Calculated properties

Cl6Ge2KRb (P21/m, No. 11) / r²SCAN+rVV10 / unit cell volume: 572.4 Å³ / number of atoms in the cell: 20